Calculated properties

C$_{10}$H$_{8}$Br$_{4}$Cu$_{2}$S$_{8}$ (P2$_{1}$/c) by r2SCAN+rVV10 => imaginary part of the dielectric constant due to interband transitions at 0.5 eV 8.6, imaginary part of the dielectric constant due to interband transitions at 0.75 eV 2.0, imaginary part of the dielectric constant due to interband transitions at 1 eV 0.67, imaginary part of the dielectric constant due to interband transitions at 1.25 eV 1.2, imaginary part of the dielectric constant due to interband transitions at 1.5 eV 2.0, imaginary part of the dielectric constant due to interband transitions at 2 eV 0.40
AgAuTe2S2 (P2/c) by r2SCAN+rVV10 => imaginary part of the dielectric constant due to interband transitions at 0.5 eV 2.3, imaginary part of the dielectric constant due to interband transitions at 0.75 eV 7.6, imaginary part of the dielectric constant due to interband transitions at 1 eV 18, imaginary part of the dielectric constant due to interband transitions at 1.25 eV 19, imaginary part of the dielectric constant due to interband transitions at 1.5 eV 15, imaginary part of the dielectric constant due to interband transitions at 2 eV 17
Ga$_{4}$RuNi$_{3}$La$_{2}$ (P-4m2) by DFT-r2SCAN => imaginary part of the dielectric constant due to interband transitions at 0.5 eV 65, imaginary part of the dielectric constant due to interband transitions at 0.75 eV 55, imaginary part of the dielectric constant due to interband transitions at 1 eV 47, imaginary part of the dielectric constant due to interband transitions at 1.25 eV 33, imaginary part of the dielectric constant due to interband transitions at 1.5 eV 26, imaginary part of the dielectric constant due to interband transitions at 2 eV 20
RhNiTe$_{4}$ (P2/m) by r2SCAN+rVV10 => imaginary part of the dielectric constant due to interband transitions at 0.5 eV 56, imaginary part of the dielectric constant due to interband transitions at 0.75 eV 44, imaginary part of the dielectric constant due to interband transitions at 1 eV 35, imaginary part of the dielectric constant due to interband transitions at 1.25 eV 32, imaginary part of the dielectric constant due to interband transitions at 1.5 eV 30, imaginary part of the dielectric constant due to interband transitions at 2 eV 23
Al$_{2}$PdZr (Cmcm) by DFT-r2SCAN => imaginary part of the dielectric constant due to interband transitions at 0.5 eV 20, imaginary part of the dielectric constant due to interband transitions at 0.75 eV 19, imaginary part of the dielectric constant due to interband transitions at 1 eV 24, imaginary part of the dielectric constant due to interband transitions at 1.25 eV 30, imaginary part of the dielectric constant due to interband transitions at 1.5 eV 27, imaginary part of the dielectric constant due to interband transitions at 2 eV 24
WPd12Al3 (P4/mmm) by DFT-r2SCAN => imaginary part of the dielectric constant due to interband transitions at 3 eV 18, imaginary part of the dielectric constant due to interband transitions at 5 eV 5.6
Sn$_{6}$Au$_{4}$Ba (P-6m2) by DFT-r2SCAN => imaginary part of the dielectric constant due to interband transitions at 0.5 eV 170, imaginary part of the dielectric constant due to interband transitions at 0.75 eV 118, imaginary part of the dielectric constant due to interband transitions at 1 eV 71, imaginary part of the dielectric constant due to interband transitions at 1.25 eV 40, imaginary part of the dielectric constant due to interband transitions at 1.5 eV 32, imaginary part of the dielectric constant due to interband transitions at 2 eV 26
Au$_{4}$PdNb$_{5}$ (P4/mmm) by DFT-r2SCAN => imaginary part of the dielectric constant due to interband transitions at 0.5 eV 74, imaginary part of the dielectric constant due to interband transitions at 0.75 eV 50, imaginary part of the dielectric constant due to interband transitions at 1 eV 37, imaginary part of the dielectric constant due to interband transitions at 1.25 eV 27, imaginary part of the dielectric constant due to interband transitions at 1.5 eV 24, imaginary part of the dielectric constant due to interband transitions at 2 eV 17
LaCuGe3 (Cmmm) by DFT-r2SCAN => imaginary part of the dielectric constant due to interband transitions at 0.5 eV 96, imaginary part of the dielectric constant due to interband transitions at 0.75 eV 51, imaginary part of the dielectric constant due to interband transitions at 1 eV 30, imaginary part of the dielectric constant due to interband transitions at 1.25 eV 27, imaginary part of the dielectric constant due to interband transitions at 1.5 eV 25, imaginary part of the dielectric constant due to interband transitions at 2 eV 16
Zn$_{4}$Ir$_{2}$Ca (I4/mmm) by DFT-r2SCAN => imaginary part of the dielectric constant due to interband transitions at 3 eV 8.8, imaginary part of the dielectric constant due to interband transitions at 5 eV 10
Sn$_{3}$S$_{4}$ (R-3m) by r2SCAN+rVV10 => imaginary part of the dielectric constant due to interband transitions at 0.5 eV 49, imaginary part of the dielectric constant due to interband transitions at 0.75 eV 31, imaginary part of the dielectric constant due to interband transitions at 1 eV 15, imaginary part of the dielectric constant due to interband transitions at 1.25 eV 8.3, imaginary part of the dielectric constant due to interband transitions at 1.5 eV 4.3, imaginary part of the dielectric constant due to interband transitions at 2 eV 1.7
Zn$_{2}$CuHf (F-43m) by DFT-r2SCAN => imaginary part of the dielectric constant due to interband transitions at 3 eV 13, imaginary part of the dielectric constant due to interband transitions at 5 eV 11
alpha-SnPdYb by DFT-r2SCAN => imaginary part of the dielectric constant due to interband transitions at 3 eV 10, imaginary part of the dielectric constant due to interband transitions at 5 eV 7.6
SnTi$_{3}$C (Cmcm) by DFT-r2SCAN => imaginary part of the dielectric constant due to interband transitions at 3 eV 14, imaginary part of the dielectric constant due to interband transitions at 5 eV 12
Al$_{2}$Zn$_{17}$ (R-3m) by DFT-r2SCAN => imaginary part of the dielectric constant due to interband transitions at 0.5 eV 224, imaginary part of the dielectric constant due to interband transitions at 0.75 eV 122, imaginary part of the dielectric constant due to interband transitions at 1 eV 74, imaginary part of the dielectric constant due to interband transitions at 1.25 eV 49, imaginary part of the dielectric constant due to interband transitions at 1.5 eV 42, imaginary part of the dielectric constant due to interband transitions at 2 eV 26
SnAu$_{14}$Ag (P4/mmm) by DFT-r2SCAN => imaginary part of the dielectric constant due to interband transitions at 0.5 eV 115, imaginary part of the dielectric constant due to interband transitions at 0.75 eV 44, imaginary part of the dielectric constant due to interband transitions at 1 eV 21, imaginary part of the dielectric constant due to interband transitions at 1.25 eV 11, imaginary part of the dielectric constant due to interband transitions at 1.5 eV 8.0, imaginary part of the dielectric constant due to interband transitions at 2 eV 5.9
Rh$_{6}$WNb (P-6m2) by DFT-r2SCAN => imaginary part of the dielectric constant due to interband transitions at 3 eV 37, imaginary part of the dielectric constant due to interband transitions at 5 eV 10
Pd$_{2}$Rh$_{2}$La$_{3}$Ge$_{4}$ (Immm) by DFT-r2SCAN => imaginary part of the dielectric constant due to interband transitions at 3 eV 11, imaginary part of the dielectric constant due to interband transitions at 5 eV 7.7
SnPd$_{2}$ (P6$_{3}$/mmc) by DFT-r2SCAN => imaginary part of the dielectric constant due to interband transitions at 3 eV 9.3, imaginary part of the dielectric constant due to interband transitions at 5 eV 8.2
Al$_{2}$AgTa (P4/mmm) by DFT-r2SCAN => imaginary part of the dielectric constant due to interband transitions at 0.5 eV 67, imaginary part of the dielectric constant due to interband transitions at 0.75 eV 47, imaginary part of the dielectric constant due to interband transitions at 1 eV 38, imaginary part of the dielectric constant due to interband transitions at 1.25 eV 32, imaginary part of the dielectric constant due to interband transitions at 1.5 eV 28, imaginary part of the dielectric constant due to interband transitions at 2 eV 18
Al$_{2}$ZnY$_{3}$ (P4/mmm) by DFT-r2SCAN => imaginary part of the dielectric constant due to interband transitions at 3 eV 16, imaginary part of the dielectric constant due to interband transitions at 5 eV 4.3
Al$_{2}$MgY$_{3}$ (P4/mmm) by DFT-r2SCAN => imaginary part of the dielectric constant due to interband transitions at 0.5 eV 16, imaginary part of the dielectric constant due to interband transitions at 0.75 eV 16, imaginary part of the dielectric constant due to interband transitions at 1 eV 22, imaginary part of the dielectric constant due to interband transitions at 1.25 eV 33, imaginary part of the dielectric constant due to interband transitions at 1.5 eV 37, imaginary part of the dielectric constant due to interband transitions at 2 eV 24
La$_{3}$PbI$_{3}$ (I4$_{1}$32) by r2SCAN+rVV10 => imaginary part of the dielectric constant due to interband transitions at 0.5 eV 42, imaginary part of the dielectric constant due to interband transitions at 0.75 eV 17, imaginary part of the dielectric constant due to interband transitions at 1 eV 5.0, imaginary part of the dielectric constant due to interband transitions at 1.25 eV 2.3, imaginary part of the dielectric constant due to interband transitions at 1.5 eV 3.0, imaginary part of the dielectric constant due to interband transitions at 2 eV 4.9
ZnPtLa$_{2}$ (Amm2) by DFT-r2SCAN => imaginary part of the dielectric constant due to interband transitions at 3 eV 8.4, imaginary part of the dielectric constant due to interband transitions at 5 eV 6.5
BiMg$_{4}$SbN (Cmcm) by DFT-r2SCAN => imaginary part of the dielectric constant due to interband transitions at 3 eV 9.5, imaginary part of the dielectric constant due to interband transitions at 5 eV 13
InAg$_{3}$La$_{2}$ (Fmmm) by DFT-r2SCAN => imaginary part of the dielectric constant due to interband transitions at 0.5 eV 78, imaginary part of the dielectric constant due to interband transitions at 0.75 eV 43, imaginary part of the dielectric constant due to interband transitions at 1 eV 34, imaginary part of the dielectric constant due to interband transitions at 1.25 eV 27, imaginary part of the dielectric constant due to interband transitions at 1.5 eV 21, imaginary part of the dielectric constant due to interband transitions at 2 eV 14
PtLa$_{3}$Te$_{2}$ (I4/mmm) by r2SCAN+rVV10 => imaginary part of the dielectric constant due to interband transitions at 3 eV 6.5, imaginary part of the dielectric constant due to interband transitions at 5 eV 9.9
BaCaAg2Bi2 (P-3m1) by r2SCAN+rVV10 => imaginary part of the dielectric constant due to interband transitions at 3 eV 15, imaginary part of the dielectric constant due to interband transitions at 5 eV 6.4